r2SCAN predicts that Bi<sub>2</sub>RhCoZr<sub>2</sub> (Pm, No. 6) has a shear modulus of 61.8 GPa, a Young's modulus of 160 GPa, a Poisson ratio of 0.30, a density of 10.1 g/cm³, a hydrostatic bulk modulus of 132 GPa and a universal anisotropy index of 0.11.

r2SCAN predicts that CoCrHoSi<sub>2</sub> (P4/nmm, No. 129) has a shear modulus of 93 GPa and a Young's modulus of 226 GPa.

r2SCAN+U gives HfNiZnO<sub>4</sub> (Imma, No. 74) a shear modulus of 66.6 GPa, a Young's modulus of 177 GPa, a Poisson ratio of 0.33, a density of 7.56 g/cm³, a hydrostatic bulk modulus of 166 GPa and a universal anisotropy index of 0.56.

r2SCAN predicts that Rb2Bi(ClO4)5 (P-1) has a shear modulus of 7.1 GPa, a Young's modulus of 18.5 GPa, a Poisson ratio of 0.30, a density of 3.35 g/cm³, a hydrostatic bulk modulus of 14.8 GPa and a universal anisotropy index of 0.83.

r2SCAN predicts that Pt<sub>3</sub>Ir<sub>2</sub>P<sub>10</sub> (P2<sub>1</sub>/c, No. 14) has a shear modulus of 137 GPa and a Young's modulus of 335 GPa.

r2SCAN+rVV10 gives Ta<sub>2</sub>BaS<sub>6</sub> (C2/m, No. 12) a shear modulus of 17.7 GPa, a Young's modulus of 46.5 GPa, a Poisson ratio of 0.32, a density of 4.82 g/cm³, a hydrostatic bulk modulus of 39.2 GPa and a universal anisotropy index of 2.4.

r2SCAN gives Zn<sub>6</sub>CuIr (Pmm2, No. 25) a shear modulus of 52.7 GPa, a Young's modulus of 140 GPa, a Poisson ratio of 0.33, a density of 10 g/cm³, a hydrostatic bulk modulus of 134 GPa and a universal anisotropy index of 0.29.

r2SCAN predicts that Al<sub>3</sub>Ba<sub>4</sub>Si (Pmm2, No. 25) has a shear modulus of 15.2 GPa, a Young's modulus of 38.0 GPa, a Poisson ratio of 0.25, a density of 3.73 g/cm³, a hydrostatic bulk modulus of 24.4 GPa and a universal anisotropy index of 0.75.